{"formula": "Rb2SiF6", "sg": "Fm-3m", "xc": "hybrid DFT (HSE06)", "calculated smallest direct band-gap energy Eg,dir [eV]": 9.80}
{"formula": "HfZnN2", "sg": "I-42d", "xc": "hybrid DFT (HSE06)", "calculated smallest direct band-gap energy Eg,dir [eV]": 3.80}
{"formula": "Zr2PdO5", "sg": "Cmmm", "xc": "hybrid DFT (HSE06)", "calculated smallest direct band-gap energy Eg,dir [eV]": 2.35}
{"formula": "InNaK2P2", "sg": "Ibam", "xc": "HSEsol", "calculated smallest direct band-gap energy Eg,dir [eV]": 1.84, "volumetric mass density [g cm⁻³]": 2.88, "formation energy with respect to competing phases [meV/atom]": -47, "lab value": "InNaK2P2 (phase not stated): density 2.813 g/cm³ (orthorhombic, X-ray density)"}
{"formula": "ZrGe2O6", "sg": "C2", "xc": "hybrid DFT (HSE06)", "calculated smallest direct band-gap energy Eg,dir [eV]": 6.11}
{"formula": "Rb2AuGaF6", "sg": "I4/mmm", "xc": "hybrid DFT (HSE06)", "calculated smallest direct band-gap energy Eg,dir [eV]": 3.93, "volumetric mass density [g cm⁻³]": 5.09, "formation energy with respect to competing phases [meV/atom]": 113}
{"formula": "KCs2I3", "sg": "C2/m", "xc": "HSEsol", "calculated smallest direct band-gap energy Eg,dir [eV]": 4.81, "calculated band gap in the presence of spin-orbit coupling [eV]": 4.47, "volumetric mass density [g cm⁻³]": 3.67, "formation energy with respect to competing phases [meV/atom]": 9}
{"formula": "AlKS2", "sg": "I-42d", "xc": "r2SCANh", "calculated smallest direct band-gap energy Eg,dir [eV]": 5.02, "volumetric mass density [g cm⁻³]": 2.16, "formation energy with respect to competing phases [meV/atom]": 55}
{"formula": "PtYbF6", "sg": "R-3", "xc": "hybrid DFT (HSE06)", "calculated smallest direct band-gap energy Eg,dir [eV]": 2.67}
{"formula": "SnF2", "sg": "Fdd2", "xc": "DFT (r2SCAN)", "calculated smallest direct band-gap energy Eg,dir [eV]": 4.43}
{"formula": "BiCsF6", "sg": "R-3", "xc": "hybrid DFT (HSE06)", "calculated smallest direct band-gap energy Eg,dir [eV]": 5.70, "volumetric mass density [g cm⁻³]": 4.60}
{"formula": "ScAgS2", "sg": "P-3m1", "xc": "hybrid DFT (HSE06)", "calculated smallest direct band-gap energy Eg,dir [eV]": 2.27}